Computed values

Calculations on Lu2HfB6 (R-3m) with DFT-PBE (remark: doubtful: it includes the strain energy of another functional's geometry) yield an alloy formation enthalpy from the P6/mmm parent compounds LuB2 and HfB2 of -2.313 meV atom⁻¹.